Calculated properties

Task: estimate the DFT (r2SCAN) result for a (11-20)-oriented film of SrCu$_{3}$ (thickness ~10 Å, Zn replacing the outermost Cu atoms) (remark: doubtful).
Answer: electronic DOS in a window of about ±0.2 eV centered on the Fermi energy 0.406 states/eV per atom

Q: What does hybrid DFT (HSE06) give for PtPbPO$_{6}$ (space group P312, no. 149) (keeping the PtPbAsO$_{6}$ lattice)?
A: The electronic DOS in a window of about ±0.2 eV centered on the Fermi energy is 0.306 states/eV per atom.

Task: estimate the DFT (r2SCAN) result for Pb$_{2}$Si$_{2}$CGe$_{3}$ (space group Cmm2, no. 35).
Answer: electronic DOS in a window of about ±0.2 eV centered on the Fermi energy 0.345 states/eV per atom

Q: What does r2SCAN+SOC give for ordered In$_{0.75}$Ga$_{0.25}$P$_{0.5}$Sb$_{0.5}$ (space group C2/m, no. 12)?
A: The electronic DOS in a window of about ±0.2 eV centered on the Fermi energy is 0.390 states/eV per atom.

Q: What does hybrid DFT (HSE06) give for VNb (space group Fd-3m, no. 227) (keeping the TaNb lattice)?
A: The electronic DOS in a window of about ±0.2 eV centered on the Fermi energy is 0.784 states/eV per atom and the spin polarization near E$_{F}$ is 14.83 %.

Q: What does OFR2 give for NiCu$_{3}$Ga$_{2}$ (space group P-3m1, no. 164)?
A: The electronic DOS in a window of about ±0.2 eV centered on the Fermi energy is 0.515 states/eV per atom.

Q: What does HISS give for VPd2Au (space group P4/mmm)?
A: The electronic DOS in a window of about ±0.2 eV centered on the Fermi energy is 0.583 states/eV per atom and the Fermi velocity averaged over the Fermi surface is 5.518 10⁵ m/s.

Task: estimate the WC result for ordered In$_{0.5}$Ga$_{0.5}$As$_{0.5}$Sb$_{0.5}$ (space group P3m1, no. 156) (keeping the InGaPSb lattice).
Answer: electronic DOS in a window of about ±0.2 eV centered on the Fermi energy 0.120 states/eV per atom